Computed values

ScHf2N2 (Immm) by r2SCAN -> main component V_zz of the EFG tensor at Sc 2.52 ×10²¹ V/m², Sc-site field-gradient asymmetry parameter 0.26, Sc quadrupolar coupling constant C_Q (absolute value) 13.4 MHz, Sc NQR frequency ν_NQR (highest line) 2.85 MHz, main component V_zz of the EFG tensor at Hf -13.5 ×10²¹ V/m², Hf-site field-gradient asymmetry parameter 0.46